Simulation summary

crystal & space group & theory & result \\
\hline
Nb3S5Se & P3m1 & rVV10 & unit-cell volume 184.1 Å³; number of formula units Z 1; volume per atom 20.46 Å³ \\
Ru$_{4}$NiAl$_{5}$ & #12 & HSE06 & unit cell volume 257.0 Å³; number of formula units Z 2 \\